Crystal; Symmetry; System; measured; Method; Remark; Result
PbGe4Se5; C2/m; -; -; r2SCAN; -; "average Bader charge of Pb 0.92 e; average Bader charge of Ge 0.73 e; average Bader charge of Se -0.77 e"
AlBS3; Cmc21; -; -; HSE06; -; calculated Eg 3.21 eV
X2-scandium oxyorthosilicate; -; hole-type charge carriers; -; r2SCAN + SOC; -; "Seebeck coefficient S at T = 600 K and doping concentration 1e+18 cm⁻³ 777 uV/K; Seebeck coefficient S at T = 600 K and doping concentration 1e+19 cm⁻³ 578 uV/K; Seebeck coefficient S at T = 600 K and doping concentration 1e+20 cm⁻³ 380 uV/K; Seebeck coefficient S at T = 600 K and doping concentration 1e+21 cm⁻³ 178 uV/K"
Rb3Sc2HfTe6; C2/m; -; -; r2SCAN+rVV10; -; "minimum hafnium–tellurium bond distance d_min 2.92 Å; minimum scandium–tellurium bond distance d_min 2.96 Å; minimum rubidium–tellurium bond distance d_min 3.56 Å"
ZrTi2Pd9; P4/mmm; -; -; r2SCAN; -; "CIE L* 85; CIE 1976 a* coordinate -2; CIELAB yellow-blue coordinate b* 5; metric chroma C*ab 6"
Zr2CSn; R-3m; -; -; optB86b-vdW; -; "near-Fermi-level density of states (DOS, window half-width ≈ 0.2 eV) 0.531 states/eV per atom; avg. Fermi velocity vF 4.710 10⁵ m/s"
Ti2MnIr2CuAl2; P-4m2; -; -; r2SCAN; -; net magnetization 0.00 μB/atom
RhPd5; P4/mmm; -; -; r2SCAN; -; "elastic modulus c11 311 GPa; elastic modulus c12 102 GPa; elastic modulus c13 160 GPa; elastic modulus c33 248 GPa; elastic modulus c44 95.1 GPa; elastic modulus c66 42.3 GPa"
Ac2SnBr8; C2/m; -; -; r2SCAN+rVV10; -; "avg. Bader vol. (Ac) 24.8 Å3; avg. Bader vol. (Sn) 23.7 Å3; avg. Bader vol. (Br) 37.1 Å3"
NbPd5As; P4/mmm; -; -; r2SCAN; -; "absorptive part of the interband relative permittivity at 3 eV 21; absorptive part of the interband relative permittivity at 5 eV 7.8"
BeSe2O5; P-1; -; -; r2SCAN; -; r2SCAN Eg w/o SOC 3.76 eV
half-Heusler ZrCoSb; F-43m; -; -; vdW-DF-cx; -; "second-order elastic constant C33 291 GPa; second-order elastic constant C44 71.0 GPa; second-order elastic constant C66 71.0 GPa"
NbWSe4; P-6m2; -; -; r2SCAN+rVV10; metallic, and in good metals electrons carry most of the heat; "Pugh ratio (K/G) 1.62; longitudinal elastic wave velocity (vl) 3.44 km/s; transverse sound velocity 2.00 km/s; vm 2.22 km/s; TD 238 K; κ_min 0.54 W/m·K"
YNbNi; Pmmn; -; -; r2SCAN; -; "avg. Bader vol. (Y) 16.9 Å3; avg. Bader vol. (Nb) 18.4 Å3; avg. Bader vol. (Ni) 23.0 Å3"
LaNI; C2/m; -; -; r2SCAN+rVV10; -; "convex hull distance ΔE_hull 36 meV atom⁻¹; E_coh 5.07 eV per atom; D_calc 5.85 g cm⁻³; ΔEf with SOC -1.573 eV per atom"
InMoO3; Cm; -; -; r2SCAN; -; volume per atom 15.3 Å³ per atom
Mg2Pt; I4/mcm; -; -; r2SCAN; -; Fermi-level density of states 0.23 per eV per atom
(201)-oriented tetragonal magnesium cobalt hydride surface; -; terminated by 2 H (out of CoH4) over half a plane of Mg, CoH2 (out of CoH4) and Mg2H2; -; r2SCAN; -; surface energy γ 0.78 J m-2
ordered In0.5Al0.5P0.5As0.5; R3m; +3% biaxial strain in the (0001) plane; -; r2SCAN; -; "cell length a 4.219 Å; c-axis length 19.72 Å; D_calc 4.060 g cm⁻³; mean nearest-neighbor separation 2.458 Å; shortest bond length from In to its first coordination sphere 2.577 Å; distance from indium to the furthest atom in its first coordination sphere 2.649 Å"
ordered Pd3Ga0.5Al0.5; P4/mmm; -; -; r2SCAN; -; enthalpy of formation -0.53 eV per atom
CoGa5O9; C2/m; -; -; r2SCAN; -; net magnetization 0.00 μB/atom
SiSe2 (silicon diselenide); I-42d; -; SiSe2 (phase not stated): band gap 2.4 eV; HSE06 with spin-orbit coupling; -; calculated Eg 3.20 eV
V5Ni; Cmmm; on the lattice of V5Pt; -; r2SCAN; without LO-TO splitting; highest Γ-point phonon frequency 278 cm⁻¹
NbPdS2; R-3m; -; -; HSE06; -; enthalpy of formation -0.87 eV per atom